Calculated properties

[r2SCAN] tetragonal Ga3NiCa [I4mm] (remark: metallic, and in good metals electrons carry most of the heat): bulk-to-shear modulus ratio = 2.29, longitudinal acoustic velocity = 4.67 km/s, speed of sound (transverse waves) = 2.45 km/s, average speed of sound = 2.74 km/s, Debye temperature θD = 312 K, minimum lattice thermal conductivity = 0.78 W m⁻¹ K⁻¹